Simulation summary

Calculations on Ac2Cu2O5 in Pbam with r2SCAN linear response, Monte Carlo yield an antiferromagnetic ordering temperature T_N from linear-response exchange parameters of 232 K.